Computed values

Ti19Se20 [P1]
functional: r2SCAN meta-GGA
E_hull: 17 meV per atom
cohesive energy: 4.86 eV atom⁻¹
D(E_F): 0.39 per eV per atom
bare electronic specific heat coefficient γ: 35.9 mJ/(mol K²)
ρ: 5.80 g/cm^3

Y3Mg3IrZn2 [No. 189]
functional: r2SCAN meta-GGA
E_hull: 43 meV per atom
cohesive energy: 3.47 eV atom⁻¹
D(E_F): 1.02 per eV per atom
bare electronic specific heat coefficient γ: 21.60 mJ/(mol K²)
ρ: 5.50 g/cm^3
SOC-corrected formation energy: -0.402 eV atom⁻¹

TaZn [No. 67]
functional: r2SCAN meta-GGA
E_hull: 119 meV per atom
cohesive energy: 4.74 eV atom⁻¹
D(E_F): 0.36 per eV per atom
bare electronic specific heat coefficient γ: 1.70 mJ/(mol K²)
ρ: 12.72 g/cm^3
SOC-corrected formation energy: -0.025 eV atom⁻¹

Ir6Al2B [No. 225]
functional: r2SCAN meta-GGA
E_hull: 87 meV per atom
cohesive energy: 6.68 eV atom⁻¹
D(E_F): 0.45 per eV per atom
bare electronic specific heat coefficient γ: 9.45 mJ/(mol K²)
ρ: 16.6 g/cm^3
SOC-corrected formation energy: -0.412 eV atom⁻¹

Ca8BiAs5 [No. 82]
functional: r²SCAN+rVV10
E_hull: 47 meV per atom
cohesive energy: 3.82 eV atom⁻¹
D(E_F): 0.62 per eV per atom
bare electronic specific heat coefficient γ: 20.6 mJ/(mol K²)
ρ: 4.11 g/cm^3
SOC-corrected formation energy: -1.290 eV atom⁻¹

TiTaNb3 [C2/m]
functional: r2SCAN meta-GGA
E_hull: 19 meV per atom
cohesive energy: 6.37 eV atom⁻¹
D(E_F): 1.42 per eV per atom
bare electronic specific heat coefficient γ: 16.70 mJ/(mol K²)
ρ: 9.45 g/cm^3
SOC-corrected formation energy: 0.014 eV atom⁻¹

Y8Pt3PTe4 [No. 166]
functional: r²SCAN+rVV10
E_hull: 84 meV per atom
cohesive energy: 5.65 eV atom⁻¹
D(E_F): 0.73 per eV per atom
bare electronic specific heat coefficient γ: 27.7 mJ/(mol K²)
ρ: 7.17 g/cm^3
SOC-corrected formation energy: -1.478 eV atom⁻¹

NiRh5Se8 [No. 216]
functional: r2SCAN meta-GGA
E_hull: 28 meV per atom
cohesive energy: 4.18 eV atom⁻¹
D(E_F): 0.61 per eV per atom
bare electronic specific heat coefficient γ: 20.2 mJ/(mol K²)
ρ: 7.46 g/cm^3

Sc4GaSbO [No. 63]
functional: r2SCAN meta-GGA
E_hull: 81 meV per atom
cohesive energy: 4.93 eV atom⁻¹
D(E_F): 0.57 per eV per atom
bare electronic specific heat coefficient γ: 9.38 mJ/(mol K²)
ρ: 4.76 g/cm^3
SOC-corrected formation energy: -1.451 eV atom⁻¹

Mg4AgIn7 [No. 12]
functional: r2SCAN meta-GGA
E_hull: 43 meV per atom
cohesive energy: 2.28 eV atom⁻¹
D(E_F): 0.37 per eV per atom
bare electronic specific heat coefficient γ: 10.4 mJ/(mol K²)
ρ: 6.09 g/cm^3

Y4Ni3Ge8 [No. 25]
functional: r2SCAN meta-GGA
E_hull: 2 meV per atom
cohesive energy: 4.83 eV atom⁻¹
D(E_F): 0.37 per eV per atom
bare electronic specific heat coefficient γ: 12.9 mJ/(mol K²)
ρ: 6.70 g/cm^3

Hf4CuC2 [No. 63]
functional: r2SCAN meta-GGA
E_hull: 28 meV per atom
cohesive energy: 7.06 eV atom⁻¹
D(E_F): 0.40 per eV per atom
bare electronic specific heat coefficient γ: 6.65 mJ/(mol K²)
ρ: 12.39 g/cm^3
SOC-corrected formation energy: -0.695 eV atom⁻¹